BaSrAs₂ (P-62m, #189) was studied in r2SCAN+rVV10 shifted to the HSE06 gap, where its refractive index at 589 nm (across c) equals 2.92 and its refractive index at 589 nm (along c) equals 4.12.
Within r²SCAN, double perovskite Ca₂AlNbO₆ is found to have a mean linear thermal expansion at 300 K of 8.4 ppm/K, a mean linear thermal expansion from 300 to 1000 K of 10.0 ppm/K, a fully quasi harmonic thermal expansion at 300 K of 8.7 ppm/K, a mean Gruneisen parameter at 300 K of 1.64, a thermal pressure at 300 K of 4.6 MPa/K and a zero point swelling of 0.81 % of volume.